{"compound": "La2CoNiS6", "space_group": "R-3", "method": "HSE06", "E_form [eV atom⁻¹]": -1.26}
{"compound": "MgPd₃Au", "space_group": "C2/c", "method": "r²SCAN", "E_form [eV atom⁻¹]": -0.43}
{"compound": "La₃Ir₂Sn₄", "space_group": "C2/m", "method": "r²SCAN", "E_form [eV atom⁻¹]": -0.79}
{"compound": "SrZn₂PbTeSe₃", "space_group": "Pm", "method": "r²SCAN", "E_form [eV atom⁻¹]": -1.01}
{"compound": "Ba₂AuO₂I", "space_group": "R3̄m", "method": "AM05", "remark": "doubtful: it includes the strain energy of another functional's geometry", "E_form [eV atom⁻¹]": -1.87}
{"compound": "CuNb₃O₈", "space_group": "P2₁/c", "method": "r²SCAN", "E_form [eV atom⁻¹]": -2.57}
{"compound": "Ti3AlN2", "space_group": "P63/mmc", "method": "SevenNet-l3i5 (machine-learned potential)", "E_form [eV atom⁻¹]": -1.43}
{"compound": "Sc2GeP", "space_group": "Cmcm", "method": "r²SCAN", "E_form [eV atom⁻¹]": -1.29}
{"compound": "Mg3PoO6", "space_group": "R-3", "method": "r²SCAN", "E_form [eV atom⁻¹]": -2.08}
{"compound": "Co₃Ga", "space_group": "I4/mmm", "method": "MACE-MPA-0 (machine-learned potential)", "E_form [eV atom⁻¹]": -0.10}
{"compound": "RbLiSeF₆", "space_group": "P312", "method": "r²SCAN", "E_form [eV atom⁻¹]": -2.36}
{"compound": "In₄P₂NSb", "space_group": "Pmm2", "method": "PET-OMat-S (machine-learned potential)", "E_form [eV atom⁻¹]": -0.02}
{"compound": "Li₂Sn₃SiTe₆", "space_group": "C2/m", "method": "vdW-DF-cx", "remark": "doubtful: it includes the strain energy of another functional's geometry", "E_form [eV atom⁻¹]": -0.40}
{"compound": "CrZrWN₃", "space_group": "P3m1", "method": "r²SCAN", "E_form [eV atom⁻¹]": -0.72}
{"compound": "Cs₄Ce₃PuSe₈", "space_group": "R3̄m", "method": "r²SCAN+rVV10", "E_form [eV atom⁻¹]": -1.97}
{"compound": "Sr₃Pt₃Sn", "space_group": "Cmcm", "method": "r²SCAN", "E_form [eV atom⁻¹]": -0.89}